First-principles data

Crystal	Space group	Method	Result
B2 IrAl	Pm-3m	SevenNet-0 (machine-learned potential)	unit cell volume (Z = 1) 27.50 Å³; volume per atom 13.75 Å³
Ta2NiS5	Cmcm	r2SCAN-L	unit cell volume (32 atoms) 662.7 Å³; volume per atom 20.71 Å³
CdPb3Sn2S6	Pm	GGA-PBEsol	unit cell volume (Z = 1) 290.1 Å³
AgH3NBr	P21/m	GGA-PBEsol	conventional cell volume (12 atoms) 165.4 Å³; volume per atom 13.78 Å³
La2Ti2O7	C2/m	GGA-PBEsol	cell volume (Z = 2) 357.1 Å³
CsCl-type LuPd	-	vdW-DF2	unit cell volume 43.80 Å³; number of atoms in the cell 2
LaRuIn	C2/m	r²SCAN	cell volume (Z = 4) 284.3 Å³; volume per atom 23.69 Å³
Ti8Fe3Ag	P4/mmm	GGA-PBEsol	volume of the unit cell (Z = 1) 172.9 Å³
rutile SnO2	P42/mnm	DFT-LDA	volume of the unit cell (6 atoms) 71.96 Å³
ScBSb2	Pmma	DFT-LDA	unit cell volume (8 atoms) 166.6 Å³
HfV5	P-3m1	HSE	cell volume 87.77 Å³; number of formula units Z 1
SrPtAs	P6_3/mmc	r²SCAN	volume of the unit cell (6 atoms) 142.1 Å³; volume per atom 23.68 Å³